{"compound": "radium oxide", "space_group": "F-43m, cubic", "method": "DFT-PBEsol", "polycrystalline transverse sound velocity [km/s]": 1.096, "Debye characteristic temperature from elastic data [K]": 122.4}
{"compound": "(1 1 0) antifluorite lithium sulfide surface", "system": "8.0 Å slab", "method": "WC", "surface ionization potential [eV]": 5.33}